Computed values

[SevenNet-l3i5 (machine-learned potential)] CdZnSSe [Cm]: volume of the conventional unit cell = 199.9 Å³, number of formula units Z = 2
[DFT-PBEsol] monoclinic MgAs₂S₆ [No. 12]: unit-cell volume = 386.7 Å³, number of atoms in the cell = 18
[DFT-PBE] hexagonal titanium nitride [No. 194]: unit cell volume = 39.68 Å³, number of formula units Z = 2
[DFT (LDA)] chalcopyrite zinc germanium arsenide: unit cell volume = 347.5 Å³, number of atoms in the cell = 16
[DFT-r2SCAN] cubic TiLa₂Ge₆ [No. 225]: cell volume V (36 atoms) = 748.8 Å³
[MACE-MPA-0 (machine-learned potential)] tetragonal RuCs₂O₂Cl₄ [No. 139]: unit-cell volume (18 atoms) = 599.5 Å³
[r2SCAN+rVV10] orthorhombic Zn₃HgS₄ [No. 31]: cell volume V = 331.5 Å³, number of formula units Z = 2, volume per atom = 20.72 Å³
[DFT-r2SCAN] monoclinic CaZrAs₂O₈ [No. 12]: volume of the unit cell = 339.8 Å³, number of atoms in the cell = 24
[CHGNet 0.3.0 (machine-learned potential)] WCu3 [Pm-3m]: unit-cell volume = 50.88 Å³, number of formula units Z = 1
[r2SCAN+rVV10] tetragonal AuCuCs₂Br₂Cl₄ [No. 139]: volume of the unit cell = 570.8 Å³, number of atoms in the cell = 20, volume per atom = 28.54 Å³
[rev-vdW-DF2] trigonal Mo₃PtSe₅Te₃ [No. 156]: volume of the unit cell (Z = 1) = 267.4 Å³
[SevenNet-l3i5 (machine-learned potential)] orthorhombic Hf₂Co₄Si₃Ge [No. 38]: unit cell volume = 273.2 Å³, number of formula units Z = 2
[DFT-r2SCAN] tetragonal BiBa₂ [No. 139]: unit-cell volume = 544.0 Å³, number of formula units Z = 4
[DFT-HSE06] tetragonal Ni₃Ir₅ [No. 119]: conventional cell volume = 205.1 Å³, number of formula units Z = 2
[DFT-r2SCAN] triclinic Ga₃Sr₈ [No. 2]: cell volume V (Z = 2) = 832.0 Å³
[DFT-r2SCAN] TbPt4Ag [F-43m]: unit-cell volume (Z = 4) = 425.8 Å³
[DFT-PBE] tetragonal Bi₂LaLi [No. 129]: unit-cell volume = 229.4 Å³, number of atoms in the cell = 8
[SevenNet-l3i5 (machine-learned potential)] orthorhombic Ni₃MnTe₂Se₂ [No. 35]: unit cell volume (Z = 2) = 325.2 Å³
[HSEsol] orthorhombic indium diiodide [No. 52]: cell volume = 1008 Å³, number of formula units Z = 8
[r2SCAN+rVV10] orthorhombic Zn₃Ag₂SiAs₄ [No. 51]: cell volume V = 1614 Å³, number of formula units Z = 8, volume per atom = 20.18 Å³
[DFT-PBE] tetragonal Sn₄LiKTe₅ [No. 82]: unit cell volume = 726.2 Å³, number of atoms in the cell = 22, volume per atom = 33.01 Å³
[DFT-r2SCAN] cubic lithium perrhenate [No. 216]: unit cell volume (Z = 20) = 3757 Å³, volume per atom = 31.31 Å³
[DFT-r2SCAN] monoclinic TiZr₃Mg₂O₁₀ [No. 8]: conventional cell volume = 414.3 Å³, number of formula units Z = 2
[BEEF-vdW] tetragonal Pd₂RuFeTi₈ [No. 139]: unit cell volume (Z = 2) = 372.2 Å³, volume per atom = 15.51 Å³
[DFT-PBEsol] monoclinic ZrNa₂RbKS₃Se [No. 8] (remark: doubtful: the cells may differ in a second way, such as a distortion that only some of them made, so their differences needn't come from the stated change): unit-cell volume (Z = 2) = 638.0 Å³
[DFT-HSE06] cubic GaMg₃O [No. 221]: unit cell volume (Z = 1) = 76.70 Å³
[DFT-r2SCAN] In2GeS4 [C2/m]: volume of the unit cell (14 atoms) = 313.0 Å³
[DFT-r2SCAN] Pd3PtSe4 [P42/m]: unit cell volume (16 atoms) = 321.9 Å³
[DFT-HSE06] Rb2HgSiSe4 [I-42m]: cell volume V = 484.2 Å³, number of formula units Z = 2
[DFT-r2SCAN] hexagonal Mo₃TaN₆ [No. 193]: unit-cell volume = 221.8 Å³, number of formula units Z = 2, volume per atom = 11.09 Å³
[rev-vdW-DF2] K2MgRuH6 [Fm-3m]: volume of the conventional unit cell (Z = 4) = 453.2 Å³
[DFT-r2SCAN] rhombohedral manganese orthotellurate [No. 148] (remark: not the ground state): conventional cell volume (hexagonal axes) = 725.8 Å³, number of atoms in the cell = 60, volume per atom = 12.10 Å³